Within DD-RSH-CAM, the Si_i defect in BaSi7N10 in No. 7 is found to have a (+/2+) defect level above the top of the valence band of 3.38 eV, a (+/2+) defect level below the bottom of the conduction band of 2.93 eV, a (0/+) defect level above the top of the valence band of 4.13 eV, a donor ionization energy (0/+) of 2.18 eV, a (2-/0) defect level above the top of the valence band of 4.82 eV and a (2-/0) defect level below the bottom of the conduction band of 1.49 eV.

Within r²SCAN with HSE06 band edges, interstitial Ba in Ba2Nb2O7 in Cmc21 is found to have a (+/2+) defect level above the top of the valence band of 3.84 eV.

The V_Si defect in monoclinic silicon arsenide (4i site at (0.37, 0, 0.59)) was studied in DFT-HSE06 (remark: further charges may be stable), where its acceptor ionization energy (-/0) equals 0.77 eV, its (-/0) defect level below the bottom of the conduction band equals 0.76 eV, its (2-/-) defect level above the top of the valence band equals 0.86 eV and its (2-/-) defect level below the bottom of the conduction band equals 0.66 eV.

The Cu_Ga defect in CuGaOS in No. 14 was studied in DFT-HSE06, where its (2-/-) defect level above the top of the valence band equals 1.24 eV and its (2-/-) defect level below the bottom of the conduction band equals 0.09 eV.